Calculated properties

With r²SCAN shifted to the HSE06 gap, we obtain for Na$_4$CdU$_3$N$_8$ [R$\bar{3}$m, #166] a theoretical absorption edge offset above E$_g$ of 0.18 eV, an absorption threshold for vertical transitions at α = 10 μm⁻¹ of 3.14 eV, a linear absorption coefficient (direct transitions, 589 nm) of 0.00 per μm and a η$_{max}$ of an ideal 0.5 μm thick solar cell (direct transitions only) of 12.4 %.
Calculations on Ag$_2$GeO$_4$ [Fddd, #70] with r²SCAN shifted to the HSE06 gap yield a theoretical absorption edge offset above E$_g$ of 0.00 eV, an absorption threshold for vertical transitions at α = 10 μm⁻¹ of 1.94 eV, a linear absorption coefficient (direct transitions, 589 nm) of 94 per μm and a η$_{max}$ of an ideal 0.5 μm thick solar cell (direct transitions only) of 31.1 %.
With r²SCAN+U shifted to the HSE06 gap, we obtain for Bi$_3$CoO$_7$ [Ama2, #40] a theoretical absorption edge offset above E$_g$ of 0.05 eV, an absorption threshold for vertical transitions at α = 10 μm⁻¹ of 1.69 eV, a linear absorption coefficient (direct transitions, 589 nm) of 7.3 per μm and a η$_{max}$ of an ideal 0.5 μm thick solar cell (direct transitions only) of 31.6 %.
With r²SCAN shifted to the HSE06 gap + SOC, we obtain for InAtBr$_2$ [C2/m, #12] a theoretical absorption edge offset above E$_g$ of 0.30 eV, an absorption threshold for vertical transitions at α = 10 μm⁻¹ of 2.60 eV, a linear absorption coefficient (direct transitions, 589 nm) of 1.5 per μm and a η$_{max}$ of an ideal 0.5 μm thick solar cell (direct transitions only) of 17.4 %.
With r²SCAN+U shifted to the HSE06 gap, we obtain for Cs2UI5Br [Cm] a theoretical absorption edge offset above E$_g$ of 0.13 eV, an absorption threshold for vertical transitions at α = 10 μm⁻¹ of 4.30 eV, a linear absorption coefficient (direct transitions, 589 nm) of 0.00 per μm and a η$_{max}$ of an ideal 0.5 μm thick solar cell (direct transitions only) of 5.9 %.
With r²SCAN+rVV10 shifted to the HSE06 gap, we obtain for Pd2S3 [Pmmn] a theoretical absorption edge offset above E$_g$ of 0.83 eV, an absorption threshold for vertical transitions at α = 10 μm⁻¹ of 2.16 eV, a linear absorption coefficient (direct transitions, 589 nm) of 5.8 per μm and a η$_{max}$ of an ideal 0.5 μm thick solar cell (direct transitions only) of 15.1 %.
Calculations on CsIBr6 [C2/m] with r²SCAN+rVV10 shifted to the HSE06 gap yield a theoretical absorption edge offset above E$_g$ of 0.01 eV, an absorption threshold for vertical transitions at α = 10 μm⁻¹ of 1.99 eV and a η$_{max}$ of an ideal 0.5 μm thick solar cell (direct transitions only) of 24.7 %.
Calculations on In2GaAlS6 [C2/c] with r²SCAN shifted to the HSE06 gap yield a theoretical absorption edge offset above E$_g$ of 0.45 eV, an absorption threshold for vertical transitions at α = 10 μm⁻¹ of 3.48 eV, a linear absorption coefficient (direct transitions, 589 nm) of 0.00 per μm and a η$_{max}$ of an ideal 0.5 μm thick solar cell (direct transitions only) of 8.6 %.
Calculations on Na$_4$EuGe$_2$Te$_6$ [C2, #5] with r²SCAN+rVV10 shifted to the HSE06 gap yield a theoretical absorption edge offset above E$_g$ of 0.09 eV, an absorption threshold for vertical transitions at α = 10 μm⁻¹ of 2.00 eV, a linear absorption coefficient (direct transitions, 589 nm) of 11 per μm and a η$_{max}$ of an ideal 0.5 μm thick solar cell (direct transitions only) of 26.0 %.
With r²SCAN+U shifted to the HSE06 gap, we obtain for Ba$_2$CmWO$_6$ [C2/m, #12] a theoretical absorption edge offset above E$_g$ of 1.53 eV, an absorption threshold for vertical transitions at α = 10 μm⁻¹ of 3.00 eV, a linear absorption coefficient (direct transitions, 589 nm) of 0.11 per μm and a η$_{max}$ of an ideal 0.5 μm thick solar cell (direct transitions only) of 6.2 %.
Calculations on Cs$_3$Ce$_2$AgS$_6$ [C2/m, #12] with r²SCAN+rVV10 shifted to the HSE06 gap yield a theoretical absorption edge offset above E$_g$ of 0.07 eV, an absorption threshold for vertical transitions at α = 10 μm⁻¹ of 2.00 eV, a linear absorption coefficient (direct transitions, 589 nm) of 17 per μm and a η$_{max}$ of an ideal 0.5 μm thick solar cell (direct transitions only) of 24.5 %.
Calculations on Na$_2$In$_2$ZrS$_6$ [C2/m, #12] with r²SCAN shifted to the HSE06 gap yield a theoretical absorption edge offset above E$_g$ of 0.22 eV, an absorption threshold for vertical transitions at α = 10 μm⁻¹ of 2.64 eV, a linear absorption coefficient (direct transitions, 589 nm) of 0.00 per μm and a η$_{max}$ of an ideal 0.5 μm thick solar cell (direct transitions only) of 12.7 %.
With r²SCAN shifted to the HSE06 gap, we obtain for Tl$_2$MgO$_4$ [Imma, #74] a theoretical absorption edge offset above E$_g$ of 0.07 eV, an absorption threshold for vertical transitions at α = 10 μm⁻¹ of 2.22 eV, a linear absorption coefficient (direct transitions, 589 nm) of 9.1 per μm and a η$_{max}$ of an ideal 0.5 μm thick solar cell (direct transitions only) of 23.8 %.
Calculations on PdRhF$_6$ [P2$_1$/c, #14] with r²SCAN shifted to the HSE06 gap yield a theoretical absorption edge offset above E$_g$ of 0.01 eV, an absorption threshold for vertical transitions at α = 10 μm⁻¹ of 1.74 eV, a linear absorption coefficient (direct transitions, 589 nm) of 37 per μm and a η$_{max}$ of an ideal 0.5 μm thick solar cell (direct transitions only) of 28.9 %.
With r²SCAN+rVV10 shifted to the HSE06 gap, we obtain for MgInGaSe$_4$ [I$\bar{4}$, #82] a theoretical absorption edge offset above E$_g$ of 0.03 eV, an absorption threshold for vertical transitions at α = 10 μm⁻¹ of 3.51 eV, a linear absorption coefficient (direct transitions, 589 nm) of 0.00 per μm and a η$_{max}$ of an ideal 0.5 μm thick solar cell (direct transitions only) of 8.7 %.
Calculations on RbFe$_3$(CO$_3$)$_4$ [C2, #5] with r²SCAN+U shifted to the HSE06 gap yield a theoretical absorption edge offset above E$_g$ of 0.00 eV, an absorption threshold for vertical transitions at α = 10 μm⁻¹ of 3.78 eV, a linear absorption coefficient (direct transitions, 589 nm) of 0.64 per μm and a η$_{max}$ of an ideal 0.5 μm thick solar cell (direct transitions only) of 19.1 %.
Calculations on CuScTe2 [R3m] with r²SCAN+rVV10 shifted to the HSE06 gap yield a theoretical absorption edge offset above E$_g$ of 0.83 eV, an absorption threshold for vertical transitions at α = 10 μm⁻¹ of 1.69 eV, a linear absorption coefficient (direct transitions, 589 nm) of 24 per μm and a η$_{max}$ of an ideal 0.5 μm thick solar cell (direct transitions only) of 10.5 %.
Calculations on AmGe(PO4)2 [C2/m] with r²SCAN shifted to the HSE06 gap yield a theoretical absorption edge offset above E$_g$ of 0.42 eV, an absorption threshold for vertical transitions at α = 10 μm⁻¹ of 4.12 eV, a linear absorption coefficient (direct transitions, 589 nm) of 1.1 per μm and a η$_{max}$ of an ideal 0.5 μm thick solar cell (direct transitions only) of 20.5 %.
Calculations on Sn4TeSe3 [Pm] with r²SCAN+rVV10 shifted to the HSE06 gap yield a theoretical absorption edge offset above E$_g$ of 0.40 eV, an absorption threshold for vertical transitions at α = 10 μm⁻¹ of 1.69 eV, a linear absorption coefficient (direct transitions, 589 nm) of 40 per μm and a η$_{max}$ of an ideal 0.5 μm thick solar cell (direct transitions only) of 19.5 %.
Calculations on Y6CoI10 [P-1] with r²SCAN+rVV10 shifted to the HSE06 gap yield a theoretical absorption edge offset above E$_g$ of 0.08 eV, an absorption threshold for vertical transitions at α = 10 μm⁻¹ of 1.88 eV, a linear absorption coefficient (direct transitions, 589 nm) of 12 per μm and a η$_{max}$ of an ideal 0.5 μm thick solar cell (direct transitions only) of 19.2 %.
With r²SCAN shifted to the HSE06 gap, we obtain for Y$_3$Ag$_3$TiS$_8$ [R$\bar{3}$m, #166] a theoretical absorption edge offset above E$_g$ of 0.27 eV, an absorption threshold for vertical transitions at α = 10 μm⁻¹ of 2.24 eV, a linear absorption coefficient (direct transitions, 589 nm) of 3.8 per μm and a η$_{max}$ of an ideal 0.5 μm thick solar cell (direct transitions only) of 19.8 %.
With r²SCAN+rVV10 shifted to the HSE06 gap, we obtain for Hg$_3$PaSe$_2$Br$_6$ [C2/m, #12] a theoretical absorption edge offset above E$_g$ of 0.14 eV, an absorption threshold for vertical transitions at α = 10 μm⁻¹ of 0.85 eV, a linear absorption coefficient (direct transitions, 589 nm) of 1.5 per μm and a η$_{max}$ of an ideal 0.5 μm thick solar cell (direct transitions only) of 15.3 %.
With r²SCAN shifted to the HSE06 gap, we obtain for Bi$_2$NpMoO$_8$ [Cmmm, #65] a theoretical absorption edge offset above E$_g$ of 0.04 eV, an absorption threshold for vertical transitions at α = 10 μm⁻¹ of 2.22 eV, a linear absorption coefficient (direct transitions, 589 nm) of 6.6 per μm and a η$_{max}$ of an ideal 0.5 μm thick solar cell (direct transitions only) of 30.1 %.
With r²SCAN+rVV10 shifted to the HSE06 gap, we obtain for Sb$_2$S$_3$ [R$\bar{3}$m, #166] a theoretical absorption edge offset above E$_g$ of 0.38 eV, an absorption threshold for vertical transitions at α = 10 μm⁻¹ of 1.69 eV, a linear absorption coefficient (direct transitions, 589 nm) of 31 per μm and a η$_{max}$ of an ideal 0.5 μm thick solar cell (direct transitions only) of 20.4 %.
With r²SCAN+U+rVV10 shifted to the HSE06 gap, we obtain for KMnVBr6 [C2/c] a theoretical absorption edge offset above E$_g$ of 0.13 eV, an absorption threshold for vertical transitions at α = 10 μm⁻¹ of 4.48 eV, a linear absorption coefficient (direct transitions, 589 nm) of 0.00 per μm and a η$_{max}$ of an ideal 0.5 μm thick solar cell (direct transitions only) of 12.8 %.
Calculations on Cs$_4$Tc$_6$Se$_{13}$ [C2/c, #15] with r²SCAN+rVV10 shifted to the HSE06 gap yield a theoretical absorption edge offset above E$_g$ of 0.19 eV, an absorption threshold for vertical transitions at α = 10 μm⁻¹ of 2.23 eV, a linear absorption coefficient (direct transitions, 589 nm) of 8.1 per μm and a η$_{max}$ of an ideal 0.5 μm thick solar cell (direct transitions only) of 25.8 %.
With r²SCAN shifted to the HSE06 gap + SOC, we obtain for CsNpO$_4$ [P4/mmm, #123] a theoretical absorption edge offset above E$_g$ of 0.50 eV, an absorption threshold for vertical transitions at α = 10 μm⁻¹ of 2.79 eV, a linear absorption coefficient (direct transitions, 589 nm) of 0.00 per μm and a η$_{max}$ of an ideal 0.5 μm thick solar cell (direct transitions only) of 11.4 %.
With r²SCAN+rVV10 shifted to the HSE06 gap, we obtain for Rb$_2$Y$_2$Te$_3$Se [P3m1, #156] a theoretical absorption edge offset above E$_g$ of 0.97 eV, an absorption threshold for vertical transitions at α = 10 μm⁻¹ of 2.97 eV, a linear absorption coefficient (direct transitions, 589 nm) of 0.00 per μm and a η$_{max}$ of an ideal 0.5 μm thick solar cell (direct transitions only) of 3.7 %.
With r²SCAN shifted to the HSE06 gap + SOC, we obtain for Sr$_2$NAt [R$\bar{3}$m, #166] a theoretical absorption edge offset above E$_g$ of 0.49 eV, an absorption threshold for vertical transitions at α = 10 μm⁻¹ of 3.16 eV, a linear absorption coefficient (direct transitions, 589 nm) of 0.42 per μm and a η$_{max}$ of an ideal 0.5 μm thick solar cell (direct transitions only) of 14.4 %.
Calculations on EuSn$_2$I$_6$ [R$\bar{3}$m, #166] with r²SCAN+rVV10 shifted to the HSE06 gap yield a theoretical absorption edge offset above E$_g$ of 0.57 eV, an absorption threshold for vertical transitions at α = 10 μm⁻¹ of 4.43 eV, a linear absorption coefficient (direct transitions, 589 nm) of 0.00 per μm and a η$_{max}$ of an ideal 0.5 μm thick solar cell (direct transitions only) of 8.3 %.
Calculations on Cu$_2$Mg$_3$(AsO$_4$)$_3$ [C2/c, #15] with r²SCAN shifted to the HSE06 gap yield a theoretical absorption edge offset above E$_g$ of 0.56 eV, an absorption threshold for vertical transitions at α = 10 μm⁻¹ of 5.47 eV, a linear absorption coefficient (direct transitions, 589 nm) of 0.00 per μm and a η$_{max}$ of an ideal 0.5 μm thick solar cell (direct transitions only) of 2.8 %.
Calculations on SrZnMnSe$_3$ [Cmcm, #63] with r²SCAN shifted to the HSE06 gap yield a theoretical absorption edge offset above E$_g$ of 0.57 eV, an absorption threshold for vertical transitions at α = 10 μm⁻¹ of 3.73 eV, a linear absorption coefficient (direct transitions, 589 nm) of 0.00 per μm and a η$_{max}$ of an ideal 0.5 μm thick solar cell (direct transitions only) of 2.4 %.